crystal	space group	system	functional	remark	result
InRhF6	C2/m	sheet, 2 layers	HSE06+D3	-	cleavage energy E_cl 0.22 J m-2
NbPt2SSe5	P3m1	-	vdW-DF-cx	-	computed electronic band gap 0.00 eV
Sn3MgO4	Amm2	+4.5% shear strain between [010] and [100]	DFT (LDA)	-	lowest Γ-point phonon frequency excluding acoustic modes (imaginary reported as negative) 73.77 cm^-1
BiAsN	Cm	(001)-oriented surface, top layer N, then N, Bi and As, from the bulk band edges	r²SCAN+rVV10	-	surface electron affinity (EA) 3.27 eV
Nb2FeRh9	P4/mmm	-	r²SCAN + spin-orbit coupling	-	total spin magnetisation (μ₀M_spin) 0.27 T
CdGeN2 (cadmium germanium nitride)	R-3m	-	DFT (LDA)	doubtful: it includes the strain energy of another functional's geometry	formation energy per atom 0.67 eV/atom
C8H4N16O2	P21/c	-	r²SCAN+rVV10 shifted to the HSE06 gap	-	E_onset (direct absorption, α = 1/μm) 2.84 eV; computed onset energy in excess of the band gap E_g 0.04 eV; E_onset (direct absorption, α = 10/μm) 3.26 eV; linear absorption coefficient (direct transitions, 589 nm) 0.00 per μm; ideal solar cell efficiency for a 0.5 μm thick absorber with direct absorption only 6.3 %
YPt6Al	P4/mmm	-	DFT (r2SCAN)	-	CIELAB lightness 80; colour parameter a* 1; yellowness (b*) -5; C*_ab 5
PbAt2	P63mc	-	rVV10	doubtful: the cell may not be fully relaxed	lowest Γ-point phonon frequency excluding acoustic modes (imaginary reported as negative) 15.54 cm^-1
Li2GeTeO6	R3	-	DFT (r2SCAN)	-	modulus of rigidity (G) 39.4 GPa; modulus of elasticity in tension 103 GPa; Poisson's ratio ν 0.31; ρ_calc 4.96 g/cc; modulus of hydrostatic compression 78.0 GPa; universal elastic anisotropy (A_U) 8.9
Na3Ti2VTe6	C2/m	-	r²SCAN+rVV10	-	valence-band hole effective mass at an angle of 2° to a 0.62 m0; hole effective mass at 2° from the normal to the ab plane 2.6 m0; m*_h,b 5.3 m0
Tl2Ac2HfS6	C2/m	-	r²SCAN + spin-orbit coupling	-	magnitude of the valence-band spin splitting 0.00 meV; valence-band spin-splitting strength α_v 0.00 eV Å; spin-splitting energy ΔE (CB) 0.00 meV; conduction band spin splitting parameter α_c 0.00 eV Å
GaPoBr	Pnnm	-	r²SCAN shifted to the HSE06 gap + spin-orbit coupling	-	computed onset energy in excess of the band gap E_g 0.04 eV; E_onset (direct absorption, α = 10/μm) 2.11 eV; linear absorption coefficient (direct transitions, 589 nm) 9.8 per μm; ideal solar cell efficiency for a 0.5 μm thick absorber with direct absorption only 30.9 %
HfO2	Pca21	Si on Hf's site next to Y on Hf's site	hybrid DFT (HSE06)	the host may rearrange around Si_Hf–Y_Hf(+1)	binding energy for (Si(Hf)-Y(Hf))[+] formed from Si(Hf)[+] + Y(Hf)[0] (positive means attraction) 0.49 eV
orthorhombic potassium niobium oxide	-	holes	HSE06 + spin-orbit coupling	-	thermoelectric power (TEP) at 600 K with doping of 1e+18 per cubic centimetre 785 μV/K; thermoelectric power (TEP) at 600 K with doping of 1e+19 per cubic centimetre 587 μV/K; thermoelectric power (TEP) at 600 K with doping of 1e+20 per cubic centimetre 389 μV/K; thermoelectric power (TEP) at 600 K with doping of 1e+21 per cubic centimetre 195 μV/K
Fe8CuGa	P4/mmm	-	DFT (r2SCAN)	-	net spin moment 2.11 μ_B/atom